Task: estimate the r²SCAN result for AgCeSn (#186).
Answer: per-atom electron population of the occupied Sn(5s) states 1.4, normalized first moment of the occupied Sn 5s projected density of states about EF -7.52 eV, per-atom electron population of the occupied Sn(5p) states 3.1 and normalized first moment of the occupied Sn 5p projected density of states about EF -2.03 eV

Task: estimate the r²SCAN result for copper(III) oxide (#43).
Answer: highest lattice vibrational frequency 657 cm⁻¹, highest long-wavelength LO phonon frequency ωLO 657 cm⁻¹, mean phonon frequency 391 cm⁻¹, equivalent Debye temperature for the first phonon frequency moment 750 K, largest phonon band gap 57 cm⁻¹ and phonon zero-point energy EZP 72.7 meV/atom

Q: What does SevenNet-l3i5 (machine-learned potential) give for a neutral vacant gold site (next to 3 As) in AsAu2Ba2Sn (#187) (24-atom supercell, elemental reference states)?
A: The E_form is 0.79 eV.

Q: What does HSE give for the sulfur–tin complex (S_N–Sn_Ga) in wurtzite gallium nitride?
A: The association energy (energy cost of separating the pair) for Fermi level at the valence band maximum is -0.90 eV, the association energy (energy cost of separating the pair) for Fermi level in the middle of the gap is -0.90 eV, the association energy (energy cost of separating the pair) for Fermi level at the conduction band minimum is -0.75 eV and the association energy (energy cost of separating the pair) for neutral defects is -0.75 eV.

Q: What does r2SCAN+rVV10 give for Cl6K2Na3Tl (#12)?
A: The CBM effective mass is 1.00 mₑ.

Task: estimate the r2SCAN with HSE06 band edges result for carbon on the antimony site in GaIr2Nb2Sb (#122) (in the growth environment that most promotes this defect).
Answer: charge-state +1 formation energy (EF at the VB maximum) 5.83 eV, charge-state 0 formation energy (EF at the VB maximum) 5.75 eV and charge-state -1 formation energy (EF at the VB maximum) 5.76 eV

Task: estimate the r2SCAN+rVV10 with HSE06 band edges result for a hydrogen interstitial defect in Ag3NbS2Se2 (#35).
Answer: ε(+/0) − Ev 1.05 eV, Ec − ε(+/0) 1.23 eV, ε(0/-) − Ev 1.35 eV and Ec − ε(0/-) 0.93 eV

Q: What does MACE-MPA-0 (machine-learned potential) give for Cu3S3TaTe (#160) (+1% [1-100] uniaxial strain)?
A: The total energy per atom referenced to zero strain is 0.361 meV/atom and the uniaxial normal stress (compression negative) is 0.506 GPa.

Task: estimate the PBE0 result for the vacancy–vacancy complex (Va_O–Va_O) in zincite (zinc oxide) (remark: v_O–v_O(+4) may not be converged).
Answer: ε(4+/2+) − Ev 1.10 eV

Task: estimate the PBEsol on HSE06 bands + spin-orbit coupling result for p-type carriers in CdI2-type tin diselenide (remark: Along at least one direction, the mobility isn't converged).
Answer: transport effective mass along the a axis at 300 K 0.96 mₑ and c-axis conductivity mass at 300 K 0.70 mₑ

Q: What does r2SCAN + spin-orbit coupling give for MnPdZr4 (#124)?
A: The magnetocrystalline anisotropy K is -0.40 MJ/m³ and the MCA energy is -0.30 meV per magnetic atom.

Q: What does r²SCAN give for Mg5TiZn6 (#65)?
A: The ratio of absorption cross-section to particle volume for a small sphere suspended in water at wavelengths of 400 to 700 nm is 10 μm²/μm³ and the ratio of absorption cross-section to particle volume for a small sphere suspended in water at wavelengths of 700 to 1350 nm is 3.5 μm²/μm³.

Q: What does r2SCAN+U give for Au2Mn2O5 (#11)?
A: The heat of formation is -1.24 eV/atom.

Q: What does r²SCAN give for ZnZr4 (#87) (remark: metallic, and in good metals electrons carry most of the heat)?
A: The bulk-to-shear modulus ratio is 2.59, the longitudinal speed of sound is 4.55 km s⁻¹, the transverse speed of sound is 2.29 km s⁻¹, the mean sound velocity vm is 2.57 km s⁻¹, the characteristic Debye temperature Θ is 276 K and the lower limit of lattice thermal conductivity is 0.66 W/(m K).

Q: What does r²SCAN give for a-(In2O3)0.74(Ga2O3)0.26 (remark: a learned potential made the glass)?
A: The static relative permittivity εr is 14.138.

Q: What does r2SCAN+rVV10 with HSE06 band edges give for Tb on Y's site in BaYAgSe3 (Cmcm) (in the growth that favours it most)?
A: The formation energy ΔEf with the Fermi level at the center of the bandgap is 0.05 eV.

Task: estimate the r²SCAN result for Au2Rb2Se4Th (#12) (in the Rb2ThAu2Te4 lattice).
Answer: static εr 15.6

Task: estimate the r²SCAN result for AsCa2PZn (#11).
Answer: average volume per atom 23.1 Å³ per atom

Task: estimate the r²SCAN result for Ca3O6RhSc (#167).
Answer: shear modulus 67.1 GPa, Young's modulus 172 GPa, Poisson's ratio 0.28, ρ 4.54 g/cc, bulk modulus of elasticity 132 GPa and A^U 0.52

Q: What does r²SCAN give for Nb6WGa (Pm-3)?
A: The shear modulus is 75.7 GPa, the Young's modulus is 200 GPa, the Poisson's ratio is 0.32, the ρ is 9.66 g/cc, the bulk modulus of elasticity is 190 GPa and the A^U is 0.22.

Task: estimate the r²SCAN result for the ScPd3/4H-SiC(0001) interface.
Answer: energy per unit interface area 1.38 J m-2

Q: What does r²SCAN give for ScHfPt4Al2 (P-6m2)?
A: The average QTAIM atomic volume of Sc is 10.3 Å³, the average QTAIM atomic volume of Hf is 13.0 Å³, the average QTAIM atomic volume of Pt is 24.9 Å³ and the average QTAIM atomic volume of Al is 6.3 Å³.

Task: estimate the HSE06 + spin-orbit coupling result for holes in FeB-type HfSi (Pnma).
Answer: thermopower at 300 K for a doping level of 1e+18 cm⁻³ -21 μV K⁻¹, thermopower at 300 K for a doping level of 1e+19 cm⁻³ -21 μV K⁻¹, thermopower at 300 K for a doping level of 1e+20 cm⁻³ -19 μV K⁻¹ and thermopower at 300 K for a doping level of 1e+21 cm⁻³ 14 μV K⁻¹

Q: What does r2SCAN+rVV10 give for Cl3Er2N (#12)?
A: The CBM effective mass is 1.40 mₑ.